At the DFT (r2SCAN) level, NiAu6 in C2/m, No. 12 shows a d_NN(Ni–Au) of 2.74 Å and a shortest Au–Au distance of 2.75 Å.

At the DFT (r2SCAN) level, SrIr2Zn in R-3m, No. 166 shows a μ_0M of 0.024 T and a spin polarization at E_F of -24 %.

According to r2SCAN+rVV10, Au3NbSe4 in P-43m, No. 215 has an average volume per atom of 27.0 Å³/atom.

At the r2SCAN with spin–orbit coupling level, mobile holes (h⁺) in Cd(C4H3N2Cl)2(SCN)2 in P-1, No. 2 (remark: The holes are so heavy that they may hop rather than move in bands, which the calculation assumes) shows a maximum power factor per unit relaxation time (PF/τ) at 300 K of 7.7 ×10¹⁰ W/(m K² s), a maximum power factor per unit relaxation time (PF/τ) at 600 K of 6.8 ×10¹⁰ W/(m K² s) and a maximum power factor per unit relaxation time (PF/τ) at 900 K of 6.3 ×10¹⁰ W/(m K² s).